Formula; Space group; Functional; Result
K2TeCl6; P21/c; r2SCAN+rVV10; single-crystal elastic constant C46 1.3 GPa
zirconium chromium silicide (ZrCrSi2); No. 55; r²SCAN; "single-crystal elastic constant C11 267 GPa; single-crystal elastic constant C12 45.4 GPa; single-crystal elastic constant C13 67.7 GPa; single-crystal elastic constant C22 258 GPa; single-crystal elastic constant C23 77.8 GPa; single-crystal elastic constant C33 330 GPa"
barium copper fluoride (Ba2CuF6); No. 139; r²SCAN; "single-crystal elastic constant C11 113 GPa; single-crystal elastic constant C12 50.8 GPa; single-crystal elastic constant C13 50.0 GPa; single-crystal elastic constant C33 87.3 GPa; single-crystal elastic constant C44 33.7 GPa; single-crystal elastic constant C66 22.1 GPa"
BaCrSeO6; No. 5; r²SCAN; "single-crystal elastic constant C11 245 GPa; single-crystal elastic constant C12 100 GPa; single-crystal elastic constant C13 56.9 GPa; single-crystal elastic constant C22 223 GPa; single-crystal elastic constant C23 52.9 GPa; single-crystal elastic constant C33 141 GPa"
AgTeS; No. 1; r2SCAN+rVV10; "single-crystal elastic constant C24 -5.9 GPa; single-crystal elastic constant C25 5.6 GPa; single-crystal elastic constant C26 11.9 GPa; single-crystal elastic constant C34 -5.7 GPa; single-crystal elastic constant C35 4.8 GPa; single-crystal elastic constant C36 6.3 GPa"
MgTiNiPt; F-43m; r²SCAN; "single-crystal elastic constant C11 184 GPa; single-crystal elastic constant C12 141 GPa; single-crystal elastic constant C44 91.8 GPa"
calcium hafnium titanium arsenide (Ca2HfTiAs4); No. 10; r²SCAN; "single-crystal elastic constant C11 143 GPa; single-crystal elastic constant C12 39.0 GPa; single-crystal elastic constant C13 51.1 GPa; single-crystal elastic constant C22 143 GPa; single-crystal elastic constant C23 51.6 GPa; single-crystal elastic constant C33 132 GPa"
Ba4Si3Br2; P21/c; r2SCAN+rVV10; "single-crystal elastic constant C11 58.9 GPa; single-crystal elastic constant C12 19.1 GPa; single-crystal elastic constant C13 22.8 GPa; single-crystal elastic constant C22 53.8 GPa; single-crystal elastic constant C23 26.2 GPa; single-crystal elastic constant C33 61.6 GPa"